Calculated properties

Compound & Symmetry & Method & Result & lab value \\
\hline
ordered BaZr$_{0.5}$Ti$_{0.5}$O$_3$ & Fm$\bar{3}$m, #225 & r2SCAN+rVV10 & volume per atom 13.6 Å3/atom & - \\
CsBF4 & I41/amd & r2SCAN+rVV10 & mass per unit volume 3.24 g cm⁻³; atomisation energy per atom 5.01 eV per atom & CsBF4 (barite type, Pnma): density = 3.305 g/cm³ \\